DFT results

r2SCAN meta-GGA run on Sr3Co2O7 (I4/mmm) finished: unit cell volume = 288.5 Å³, number of atoms in the cell = 24
optB88-vdW run on β1-trinickel silicide finished: unit cell volume = 43.20 Å³, number of atoms in the cell = 4